Calculations on Ba2Fe3PdAs4 (space group P42/mcm) with r²SCAN yield a unit cell volume (Z = 2) of 432.8 Å³.

With SevenNet-l3i5 (machine-learned potential), we obtain for HfN3TiV (space group P3m1) a unit-cell volume of 59.53 Å³ and a number of formula units Z of 1.